Simulation summary

Compound  Symmetry  Case  Method  Result
MnHC<sub>2</sub>O<sub>3</sub>  P2<sub>1</sub>/c, No. 14  300 K  r²SCAN  cubic force at classical thermal amplitudes (% of harmonic) 15
NiInCr<sub>4</sub>S<sub>8</sub>  F-43m, No. 216  300 K  r²SCAN  cubic force at classical thermal amplitudes (% of harmonic) 17; Γ<sub>4ph</sub> as a percentage of Γ<sub>total</sub> for heat-carrying phonons 7; percentage of lattice thermal conductivity from wave-like tunnelling 2
MnSc<sub>2</sub>Se<sub>2</sub>S<sub>2</sub>  Cm, No. 8  600 K  r²SCAN  cubic force at classical thermal amplitudes (% of harmonic) 26; Γ<sub>4ph</sub> as a percentage of Γ<sub>total</sub> for heat-carrying phonons 13; percentage of lattice thermal conductivity from wave-like tunnelling 20
AlCrS3  Pnma  at 300 K  r²SCAN  cubic force at classical thermal amplitudes (% of harmonic) 16; Γ<sub>4ph</sub> as a percentage of Γ<sub>total</sub> for heat-carrying phonons 5; percentage of lattice thermal conductivity from wave-like tunnelling 1